DFT results

| Formula | Symmetry | Functional | Result |
|---|---|---|---|
| trigonal Fe<sub>2</sub>Cs<sub>3</sub>Cl<sub>9</sub> | P-3m1, No. 164 | r2SCAN+U+rVV10 | cell volume V (Z = 1) 385.0 Å³ |
| orthorhombic Tl<sub>5</sub>Ce<sub>3</sub> | Cmcm, No. 63 | r2SCAN meta-GGA | cell volume V 935.7 Å³; number of formula units Z 4; volume per atom 29.24 Å³ |
| HfVSiGe | Pmm2 | GGA-PBEsol | cell volume V 125.9 Å³; number of atoms in the cell 8 |
| LuAlH6 | R-3m | r2SCAN meta-GGA | cell volume V (hexagonal axes) 191.6 Å³; number of formula units Z 3 |
| orthorhombic Tl<sub>4</sub>Hg<sub>2</sub>ClF<sub>3</sub> | C222, No. 21 | PET-MAD-S 1.6 (machine-learned potential) | cell volume V (20 atoms) 550.7 Å³ |
| Na3Tl(PO4)2 | C2/m | r2SCAN meta-GGA | cell volume V 340.5 Å³; number of atoms in the cell 28; volume per atom 12.16 Å³ |
| orthorhombic Hf<sub>2</sub>Ca<sub>2</sub>SiCl<sub>5</sub> | Immm, No. 71 | PET-OMAD-S (machine-learned potential) | cell volume V (20 atoms) 444.9 Å³ |
| wurtzite AlSb | - | PET-OMat-S+D3(BJ) (machine-learned potential) | cell volume V 116.6 Å³; number of atoms in the cell 4 |
| triclinic C<sub>20</sub>H<sub>28</sub>N<sub>4</sub>NiO<sub>14</sub> | P-1, No. 2 | r2SCAN+rVV10 | cell volume V (Z = 1) 572.9 Å³ |
| trigonal SiC | P3m1, No. 156 | GFN1-xTB (tight binding) | cell volume V (Z = 3) 69.25 Å³ |
| M-fergusonite NbLuO<sub>4</sub> | - | GGA-PBEsol | cell volume V 280.7 Å³; number of formula units Z 4 |
| spinel Ga<sub>2</sub>MgO<sub>4</sub> | Fd-3m, No. 227 | GFN1-xTB (tight binding) | cell volume V (Z = 8) 617.6 Å³ |
| π-TbBO<sub>3</sub> | C2/c, No. 15 | r2SCAN meta-GGA | cell volume V (60 atoms) 660.6 Å³ |
| orthorhombic IrRuY<sub>8</sub>Se<sub>6</sub> | Immm, No. 71 | PET-MAD-S 1.6 (machine-learned potential) | cell volume V 787.9 Å³; number of atoms in the cell 32 |
| cubic Sc<sub>4</sub>ZnMgN<sub>4</sub>F<sub>4</sub> | F-43m, No. 216 | GGA-PBE | cell volume V 744.4 Å³; number of formula units Z 4 |
| AgCuCl2 | P3m1 | PET-OMAD-S (machine-learned potential) | cell volume V (4 atoms) 84.94 Å³ |
| Na2PdTe2 | Immm | r2SCAN+rVV10 | cell volume V (10 atoms) 267.7 Å³ |
| TaFeGe | Pnma | MACE-MPA-0 (machine-learned potential) | cell volume V 172.0 Å³; number of formula units Z 4 |
| orthorhombic AlAu | Cmcm, No. 63 | SG4 | cell volume V (Z = 4) 131.9 Å³ |
| monoclinic Co<sub>2</sub>TlO<sub>4</sub> | P2<sub>1</sub>/m, No. 11 | r2SCAN meta-GGA | cell volume V (Z = 2) 175.1 Å³ |
| IrAlO4 | Cmmm | r2SCAN meta-GGA | cell volume V (12 atoms) 117.9 Å³ |
| NbMoIr2Co4 | Amm2 | GGA-PBEsol | cell volume V 200.1 Å³; number of formula units Z 2 |
| cubic RuV<sub>2</sub>Ta | F-43m, No. 216 | r2SCAN meta-GGA | cell volume V 232.8 Å³; number of formula units Z 4 |
| rhombohedral Zr<sub>4</sub>N<sub>3</sub> | R3m, No. 160 | r2SCAN meta-GGA | cell volume V (hexagonal axes) 291.1 Å³; number of formula units Z 3 |